crystal  symmetry  system  functional  remark  highest power factor over relaxation time (with a coefficient of at least 100 microvolt per K, 300 K) [×10¹⁰ W/(m K² s)]  highest power factor over relaxation time (with a coefficient of at least 100 microvolt per K, 600 K) [×10¹⁰ W/(m K² s)]  highest power factor over relaxation time (with a coefficient of at least 100 microvolt per K, 900 K) [×10¹⁰ W/(m K² s)]
cubic Ga7AlSb8  F-43m, cubic  mobile electrons  r²SCAN+SOC  The undoped crystal's own electrons and holes change the coefficient by 10 μV/K or more up to 10¹⁸ per cm³ at 600 K and up to 10¹⁹ at 900 K, and the second set's often at heavier doping and lower temperature too. Those values hang on the gap, and on giving electrons and holes the same relaxation time. r2SCAN usually makes a gap too narrow. HSE06 gives these bands a gap of 0.76 eV  8.4  26  63